At the r2SCAN meta-GGA level, the (100) surface of SrIn8 (I4/mmm) (9.8 Å film) shows a computed band gap of 0.00 eV.

At the r2SCAN+rVV10 level, Zn8B12O25 (P-43m) shows an electron self-trapping energy of 0.91 eV, a depth of the self-trapped electron's level of 1.92 eV and a depth of the level of an electron self-trapped on Zn of 1.92 eV.

According to r2SCAN+rVV10, C<sub>18</sub>H<sub>6</sub>F<sub>10</sub> (P-1, #2) has an electrons per atom (filled shells, C 2p) of 2.4, a band centre from the valence band top (filled shells, C 2p) of -5.89 eV, an electrons per atom (filled shells, H 1s) of 0.7, a band centre from the valence band top (filled shells, H 1s) of -6.28 eV, an electrons per atom (filled shells, F 2p) of 5.0 and a band centre from the valence band top (filled shells, F 2p) of -7.07 eV.

According to r2SCAN with the coupling to phonons, Ti<sub>8</sub>C<sub>5</sub> (R-3m, #166) has a Sommerfeld coefficient γ in r2SCAN of 10.98 mJ/(mol K²).